Computed values

Compound, Symmetry, Functional, ρph(300 K) along the best-conducting direction (r2SCAN) [uOhm cm], Ratio of the largest to the smallest principal resistivity calculated with r2SCAN, "Electrical resistivity due to phonon scattering at 77 K, calculated with Ziman's formula and the r2SCAN functional [uOhm cm]", Phonon-limited (1/ρ)(dρ/dT) at room temperature from r2SCAN [% per K], "τ_Drude (300 K, r2SCAN) [fs]", ħω_p (r²SCAN) [eV]
CuHf4Ni3Sn4, "P-43m, cubic", r²SCAN, 22.85, 1.00, 3.31, 0.366, 26.1, 2.87
C4TaTi3, "Pm-3m, cubic", r²SCAN, 14.00, 1.00, 0.90, 0.501, 12.6, 5.27